Computed values

Ta2Fe3Si (space group P63/mmc) by DFT (r2SCAN) -> logarithmic derivative of the magnetic moment with respect to volume 2.13, bulk modulus of elasticity 203 GPa
KGeH (space group P21/m) by r²SCAN+rVV10 shifted to the HSE06 gap -> refractive index na at 589 nm 2.29, n(589 nm, E ⊥ ab) 2.70, b-axis refractive index at 589 nm 4.60
Na3Sn4Cl12 (space group Im-3) by r²SCAN+rVV10 -> ε′(633 nm) 3.7, imaginary relative permittivity (2nk) at 633 nm 0.04
In in place of Ge or Si at the interface of Ti5Si3(0001) on Si0.5Ge0.5(111), 1.88×10¹⁴ per cm² by hybrid DFT (HSE06) (remark: another sort of site lies lower; an idealized interface; the same calculation in r2SCAN failed its lab check) -> n-type SBH 0.69 eV, p-type Schottky barrier height 0.23 eV
Li2CdSnBr6 (space group R3), -0.75% biaxial strain in the (10-10) plane by DFT (PBEsol) -> lowest q = 0 optical phonon frequency ν_opt (minus sign if imaginary) 51.64 cm^-1
Zn2GaO2N (space group Cmc21) by hybrid DFT (HSE06) -> computed Eg (direct) 2.61 eV, bandgap calculated with spin–orbit coupling (SOC) 2.60 eV, volumetric mass density 5.79 g cm⁻³, ΔE vs. competing phases 19 meV/atom
LaNbO4(110) [C2/c]/Ba2OTe(001) [P4/nmm] interface by r²SCAN+rVV10 -> work of separation W_sep 0.74 J/m2, minimum distance across the interface d_min 2.64 Å, interfacial dipole shift -0.46 eV
La4Rh2Au (space group I-42d) by DFT (r2SCAN) -> E_form -0.75 eV atom⁻¹
wurtzite mercury selenide(10-10) slab, top layer HgSe, then HgSe by r²SCAN+rVV10 -> surface energy σ 0.27 J/m2
Mg3Zn3HfO8 (space group C2/m) by DFT (r2SCAN) -> E_form -2.44 eV atom⁻¹
SrIn3 (space group R-3m) by PET-OMat-S (machine-learned potential) (remark: doubtful: it relaxed to a cell whose proportions differ from the given one's by over 8%) -> bulk modulus B0 28 GPa
chalcopyrite CuGaTe2 (space group I-42d), (110) surface, against: TiO2 by band alignment (HSE06, as a correction to r²SCAN+rVV10) -> HSE06 conduction band offset at the most stable surface relative to rutile TiO2 1.19 eV, HSE06 valence band offset Ev(rutile TiO2) − Ev(material) -3.18 eV, HSE06 minimum band offset relative to rutile TiO2 -3.18 eV
LaAmI6 (space group P-6), 1 + 1 superlattice by DFT (r2SCAN) -> maximum local spin moment 6.295 Bohr magnetons
CaTi2Au3 (space group P4/mmm) by hybrid DFT (HSE06) (remark: doubtful) -> atomic volume 19.3 A^3/atom
magnesium hexafluorotitanate (MgTiF6) (space group P-31c), indium atom occupying a titanium lattice site, 1 in 6 by DFT (PBEsol) -> total magnetization of the cell 1 Bohr magnetons, maximum local spin moment 0.114 Bohr magnetons
Ta2Nb5Ru (space group Pbam) by DFT (r2SCAN) -> avg. Bader charge (Ta) 0.19 e, avg. Bader charge (Nb) 0.20 e, avg. Bader charge (Ru) -1.35 e
C11H13Br2N3Ni (space group P-1) by r²SCAN+rVV10 -> atomic volume 10.4 A^3/atom
LiAc2PdO6 (space group P21/c) by DFT (r2SCAN) -> ρλ figure of merit along the worst transport axis 53.9 ×10⁻¹⁶ Ω m², spin polarization of the current -100 %
hafnium oxide (HfO2) (space group Pca21) by DFT (r2SCAN) -> thermal pressure coefficient along the a axis at 300 K 4.7 MPa/K, compressive thermal stress along b per unit temperature rise in a fixed cell at 300 K 4.4 MPa/K, ∂Pc/∂T at constant strain at 300 K 4.3 MPa/K
C9H13Ga (space group P-1) by r²SCAN+SOC -> VB spin splitting 0.00 meV, valence-band spin-splitting coefficient α 0.00 eV Å, spin splitting of the conduction band 0.00 meV, SOC-induced spin-splitting parameter α (conduction band) 0.00 eV Å
CdZnSe2 (space group P3m1), native cadmium interstitial, in the growth that favours it most by r²SCAN+rVV10 with HSE06 band edges (remark: further charges may be stable) -> formation energy with the Fermi level at midgap 1.12 eV
Sr2NiRuO6 (space group P4/mnc) by r²SCAN+U -> computed band gap in the semiconducting spin channel 1.27 eV
Sn2SiGe2(010) slab (space group C2/m), 7.6 Å film by DFT (r2SCAN) -> average nearest-neighbor distance ⟨dNN⟩ 2.652 Å, geometric slab thickness excluding atomic radii 6.104 Å, shortest interatomic contact 2.487 Å
Hf3Ru4Ga (space group Pmmm) by DFT (r2SCAN) -> bulk modulus B0 212 GPa